Within r2SCAN, Hf5TiN6 (hafnium titanium nitride) in P-3m1, #164 is found to have a M_tot per f.u. of 0.00 μ_B.
Within r²SCAN+U, Gd3CuO6 in R-3 (remark: the magnetic order is undecided) is found to have a total magnetic moment of 19.0 μB per formula unit.
Within HSE06, FeCoNi3 intermetallic in Cm, #8 (remark: doubtful: the cell isn't fully relaxed) is found to have a total magnetic moment per formula unit of 7.47 μB.
Within r2SCAN, Nd2Cd3Zn3Ge3 (neodymium cadmium zinc germanide) in P-62m, #189 (remark: 4f moments left out) is found to have a net magnetic moment of 0.00 μB/formula unit.
Within r2SCAN, YCuSi (yttrium copper silicide) in P63/mmc, #194 is found to have a total magnetic moment per formula unit of 0.00 μB.
Na10Ni7Al12O36 (sodium nickel aluminum oxide) in C2, #5 was studied in r2SCAN (remark: the magnetic order is undecided), where its total magnetic moment equals 2.00 μB per formula unit.
Within r2SCAN, Pr3Sn5 in Cmcm (remark: 4f moments left out) is found to have a total magnetic moment of 0.00 μB per formula unit.
Mn2Pt3Au3 intermetallic in Pmmm, #47 was studied in r2SCAN (remark: another spin order may be lower), where its magnetic moment equals 9.30 μB per formula unit.
CaAl2O4-II was studied in r2SCAN, where its net magnetic moment equals 0.00 μB per formula unit.
Within r2SCAN, CuAlSe2 (copper aluminum selenide) in Pna21, #33 is found to have a magnetic moment of 0.00 μB/formula unit.
BaVCr2O7 (barium vanadium chromium oxide) in Pmmn, #59 was studied in PBE+U (remark: another spin order may be lower), where its total magnetic moment equals 3.00 μB/formula unit.
PtNi4 in I4/m was studied in N12, where its total magnetic moment per formula unit equals 2.70 μB.
Within PBE, ErIrGe3 (erbium iridium germanide) in I4mm, #107 (remark: 4f moments left out) is found to have a total spin moment of 0.00 μB/formula unit.
Ag2AuIrS4 (silver gold iridium sulfide) in Pbam, #55 was studied in r2SCAN, where its magnetic moment per formula unit equals 0.00 μB.
BiIn4Sb3O16 in P-1, #2 was studied in r2SCAN, where its magnetic moment per formula unit equals 0.00 μB.
Cs2SrSn4 intermetallic in R3m, #160 was studied in PBE, where its net magnetic moment equals 0.00 μB/formula unit.
Within rev-vdW-DF2+SOC, CrSCl in P3m1, #156 is found to have a total magnetization of 3.00 μB per formula unit.
Within r2SCAN, Lu2ScTcC4 (lutetium scandium technetium carbide) in Immm, #71 is found to have a total magnetization of 0.00 μB per formula unit.
CeCu6O8Br in Fm-3m was studied in r2SCAN, where its net magnetic moment equals 1.00 μB per formula unit.
Co2AuIn2 intermetallic in P3m1, #156 was studied in rev-vdW-DF2 (remark: another spin order may be lower), where its magnetic moment per formula unit equals 1.17 μB.
Within PBEsol+SOC, α-Sr2VO4 (remark: other calculations of this phase find no net moment) is found to have a magnetic moment per formula unit of 0.82 μB.
Within PBE, Fe2CoNi in Amm2 (remark: another spin order may be lower) is found to have a total magnetic moment of 7.55 μB/formula unit.
CsCO2N5 in C2/c was studied in r2SCAN, where its total magnetic moment equals 0.00 μB per formula unit.
TlLuF6 in P-6 was studied in r2SCAN, where its total magnetization equals 0.00 μB per formula unit.
Ba4P2O in I4/mmm was studied in r2SCAN, where its total magnetic moment equals 0.00 μB/formula unit.
FeO(OH) in Cm, #8 was studied in r²SCAN+U, where its total spin moment equals 0.00 μB/formula unit.
LiMgF3 (lithium magnesium fluoride) in Pnma, #62 was studied in r2SCAN, where its net magnetic moment equals 0.00 μB/formula unit.
Within r2SCAN, MnCo2H3 (manganese cobalt hydride) in Pnma, #62 is found to have a magnetic moment per formula unit of 6.13 μB.
LiB2H7 in Cc, #9 was studied in PBE, where its total magnetic moment equals 0.00 μB per formula unit.
CaCuIrO5 (calcium copper iridium oxide) in P1, #1 was studied in r2SCAN, where its total magnetization equals 0.97 μB per formula unit.
Er3Pt2 intermetallic in P-3m1, #164 was studied in r2SCAN (remark: 4f moments left out), where its total spin moment equals 0.00 μB per formula unit.
V2Re intermetallic in P-3m1, #164 was studied in r2SCAN, where its total magnetic moment per formula unit equals 0.00 μB.